Simulation summary

- InRu2Al3 (space group P4/mmm): LDA conventional cell volume 88.60 Å³, number of atoms in the cell 6, volume per atom 14.77 Å³
- gurimite (barium orthovanadate): HSE06 cell volume V (hexagonal axes, Z = 3) 620.5 Å³, volume per atom 15.91 Å³
- EuPtCd2 (space group Cmcm, No. 63): r2SCAN cell volume (16 atoms) 367.5 Å³
- ordered Ta0.75Nb0.25Mo (space group Im-3m, No. 229): HSE06 cell volume V 263.4 Å³, number of atoms in the cell 16
- NbCuB4 (space group R-3m, No. 166): r2SCAN unit-cell volume (hexagonal axes) 172.4 Å³, number of atoms in the cell 18, volume per atom 9.580 Å³
- CaNH (space group P4/nmm): rev-vdW-DF2 cell volume V (Z = 2) 75.06 Å³
- LiNbO3-type LiUO3: r2SCAN+U conventional cell volume (hexagonal axes, Z = 6) 384.3 Å³
- K2Ba3Sr3 (space group R3m): SevenNet-0 (machine-learned potential) unit cell volume (hexagonal axes, 24 atoms) 1436 Å³
- ordered Mg0.75Zn0.25O (space group P4/mmm, No. 123): PBE volume of the unit cell 78.01 Å³, number of atoms in the cell 8, volume per atom 9.752 Å³
- IBrCl2 (space group Cm, No. 8): LDA conventional cell volume 242.9 Å³, number of formula units Z 2
- ordered Sr0.75Ca0.25RhSn (space group I4mm, No. 107): PBEsol volume of the conventional unit cell (24 atoms) 587.5 Å³, volume per atom 24.48 Å³
- Y2GaSn2Sb (space group Amm2): PET-OMAD-S (machine-learned potential) volume of the conventional unit cell (12 atoms) 295.7 Å³, volume per atom 24.64 Å³
- NbNiSi2 (space group P4/nmm, No. 129): r2SCAN conventional cell volume 109.8 Å³, number of atoms in the cell 8
- Mg2TlCd (space group F-43m): PET-MAD-S 1.6 (machine-learned potential) cell volume V (Z = 4) 376.2 Å³
- Mg7Sn (space group I4/mmm, No. 139): r2SCAN unit cell volume 360.1 Å³, number of formula units Z 2
- Ru4GeSi3 (space group R3, No. 146): r2SCAN conventional cell volume (hexagonal axes) 321.0 Å³, number of formula units Z 3, volume per atom 13.37 Å³
- Ba3SrSb2O9 (space group P63/m): r2SCAN volume of the unit cell 493.5 Å³, number of formula units Z 2
- Ni3Fe2Pt (space group P1, No. 1): r2SCAN unit cell volume (Z = 1) 71.55 Å³
- geikielite (magnesium metatitanate): r2SCAN cell volume V (hexagonal axes, Z = 6) 306.0 Å³
- CrW2CN2 (space group Amm2, No. 38): PBE conventional cell volume 116.2 Å³, number of atoms in the cell 12, volume per atom 9.681 Å³
- Ga3BP4 (space group P-43m, No. 215): r2SCAN unit cell volume 144.8 Å³, number of formula units Z 1
- Y3GaN2 (space group P63/mmc): r2SCAN cell volume V (12 atoms) 216.5 Å³
- Lu3AlO6 (space group Cmc2_1, No. 36): r2SCAN+rVV10 volume of the unit cell (40 atoms) 487.6 Å³, volume per atom 12.19 Å³
- Ta5Ge4 (space group I4/m, No. 87): r2SCAN unit cell volume 336.8 Å³, number of atoms in the cell 18
- CuNiCoSnS4 (space group P4/nmm, No. 129): r2SCAN+rVV10 conventional cell volume (16 atoms) 296.6 Å³
- RhCu3Al4 (space group P4/mmm, No. 123): HSE06 volume of the conventional unit cell (8 atoms) 105.9 Å³
- Zn2SSe (space group R-3m): PBE conventional cell volume (hexagonal axes) 215.7 Å³, number of formula units Z 3
- rock-salt gallium(III) arsenide: LDA conventional cell volume 146.4 Å³, number of formula units Z 4
- Rb2CaCu3F12 (space group C2/m, No. 12): r2SCAN volume of the unit cell 538.6 Å³, number of formula units Z 2, volume per atom 14.96 Å³
- ScInN2 (space group C2/m, No. 12): PBE unit cell volume 295.7 Å³, number of formula units Z 6
- YAgS2 (space group Pnma, No. 62): r2SCAN+rVV10 unit-cell volume (16 atoms) 359.0 Å³, volume per atom 22.44 Å³
- Cu2InCoSe4 (space group I-42m, No. 121): PET-OMat-S (machine-learned potential) unit cell volume (16 atoms) 368.5 Å³